DFT results

When costibite CoSbS (Pmn21) is calculated with HSE06 + SOC, the Seebeck coefficient at zero doping and 300 K with 1/τ(E) ∝ DOS(E) is 539 uV/K, the Seebeck coefficient at zero doping and 600 K with 1/τ(E) ∝ DOS(E) is 359 uV/K and the Seebeck coefficient at zero doping and 900 K with 1/τ(E) ∝ DOS(E) is 291 uV/K.
When hexagonal CuAuAl2O4 (P-6m2) is calculated with r2SCAN + SOC (remark: The undoped crystal's own electrons and holes change the coefficient by 10 μV/K or more up to 10¹⁸ per cm³ at 900 K, and the second set's often at heavier doping and lower temperature too. Those values hang on the gap, and on giving electrons and holes the same relaxation time. r2SCAN usually makes a gap too narrow. HSE06 gives these bands a gap of 2.11 eV), the Seebeck coefficient at zero doping and 900 K with 1/τ(E) ∝ DOS(E) is -565 uV/K.